Calculated properties

Formula  Symmetry  Case  Theory  Result
Sc5Pt2As  I4/mcm  -  DFT (r2SCAN)  unscreened plasma energy of free electrons 1.86 eV; least unscreened plasma energy over polarisations 1.65 eV; lowest plasmon 13.44 eV; plasmonic quality −ε1/ε2 at 633 nm 0.18; sunlight absorbed by an opaque piece 48 %; daylight through a 10 nm film 38 %
Ca3Ag  Cmcm  -  DFT (r2SCAN)  energy above hull 5 meV/atom; cohesive energy 2.45 eV/atom; density 2.76 g/cm³
Zr2Zn2C  R-3m  -  DFT (r2SCAN)  mean Bader basin volume (Zr) 14.8 Å³; mean Bader basin volume (Zn) 19.6 Å³; mean Bader basin volume (C) 14.0 Å³
MnFe2Si  Fm-3m  -0.75% uniaxial strain along [001]  PET-OMat-S (machine-learned potential)  lowest optical phonon at the zone centre (negative if imaginary) 269.6 cm⁻¹
LaNi2Ga3  P6/mmm  -  DFT (r2SCAN)  quadrupole coupling size (Ni) 2.76 MHz; highest NQR line (Ni) 1.38 MHz; field gradient Vzz (Ga) -6.78 ×10²¹ V/m²; field gradient's asymmetry (Ga) 0.07; quadrupole coupling size (Ga) 28.0 MHz; highest NQR line (Ga) 14.0 MHz
Y2Cu2O5  C2/m  -  DFT (r2SCAN)  net magnetic moment 0.0 μB/atom
BaB2S4  P2_1/c  -  DFT (r2SCAN)  vibrational free energy (50 K) 63 meV/atom; vibrational free energy (100 K) 60 meV/atom; vibrational free energy (200 K) 48 meV/atom; vibrational free energy (298 K) 29 meV/atom; vibrational free energy (600 K) -68 meV/atom; vibrational free energy (1000 K) -252 meV/atom
Tl2Ba(SeO3)2  R-3m  -  hybrid DFT (HSE06)  computed least direct gap 4.83 eV; computed band gap with spin-orbit coupling 4.47 eV; computed least direct gap with spin-orbit coupling 4.59 eV
Sc3Ru2PdGa3  P-62m  -  DFT (r2SCAN)  interband ε2 (0.5 eV) 80; interband ε2 (0.75 eV) 75; interband ε2 (1 eV) 44; interband ε2 (1.25 eV) 28; interband ε2 (1.5 eV) 16; interband ε2 (2 eV) 16
Sc2AgIn  P4/mmm  -  DFT (r2SCAN)  permittivity at 633 nm (ε1) -1.5; permittivity at 633 nm (ε2) 16
Gd2HfO5  Pnma  -  DFT (r2SCAN)  percent change of axes for 1 percent of volume (a) 0.39; percent change of axes for 1 percent of volume (b) 0.27; percent change of axes for 1 percent of volume (c) 0.34
Li4Si2H  Cmmm  -  DFT (r2SCAN)  states at the Fermi level 0.081 per eV per atom